Computed values

Q: What does r2SCAN+rVV10 give for Cs2PtICl3 in Amm2?
A: The I NQCC (absolute value) is 1070 MHz and the highest nuclear quadrupole resonance frequency of iodine is 320 MHz.

Task: estimate the r²SCAN result for GdBe13 in Fm-3c (remark: metallic, and in good metals electrons carry most of the heat).
Answer: bulk-to-shear modulus ratio 0.85, speed of longitudinal sound waves 9.18 km/s, transverse speed of sound 6.20 km/s, vm 6.77 km/s, Debye temperature 951 K and κL,min 2.7 W/(m K)

Q: What does r²SCAN give for BaPd4Al8 in No. 139 (remark: metallic, and in good metals electrons carry most of the heat)?
A: The bulk-to-shear modulus ratio is 1.67, the speed of longitudinal sound waves is 5.87 km/s, the transverse speed of sound is 3.39 km/s, the vm is 3.76 km/s, the Debye temperature is 435 K and the κL,min is 1.1 W/(m K).

Task: estimate the r²SCAN result for Y2W2C3 in C2/m.
Answer: average volume per atom 15 Å^3/atom

Task: estimate the r2SCAN on a learned potential's paths result for O vacancy migration in YSc3O6 in No. 206 (ion charge: -2, path: the easiest).
Answer: migration barrier 0.69 eV

Q: What does r2SCAN+rVV10 give for C14H32N2O8P2 in No. 2?
A: The incompressibility is 12 GPa.

Task: estimate the r2SCAN+rVV10 result for Y4Te2SeS4 in C2/m (at 300 K).
Answer: frequency at 50% cumulative lattice thermal conductivity 47 cm⁻¹ and frequency at 90% cumulative lattice thermal conductivity 239 cm⁻¹

Task: estimate the r²SCAN result for the (012) face of Cu2NiAl in No. 51 (no spin).
Answer: WF 4.6 eV